## β-C2S, site: Ca2
r2SCAN+U ΔSCF, scaled to measurement results
energy of Ce³⁺'s lowest 4f-5d absorption: 3.46 eV
energy of Ce³⁺'s 5d-4f emission: 2.91 eV